Computed values

formula	space group	case	theory	remark	WF [eV]	experiment
VNi₂Al₃	P4/mmm, #123	(110) surface, 5.9 Å film	r²SCAN	doubtful	4.54	-
ferroferric oxide	Imma, #74	(011) surface, top layer Fe, then Fe and 4 O	r²SCAN	-	3.57	Fe3O4 (magnetite): work function = 4.05 eV (single crystal, 4.2 K, photothreshold, cleaved natural crystal, below Verwey transition, photoemission threshold)
CaTaN₂	R3̄m, #166	(101̄4) surface	r²SCAN	-	1.86	-
TiTaAl	P6₃/mmc, #194	(101̄0) surface, 3.9 Å film	HSE06	-	3.88	-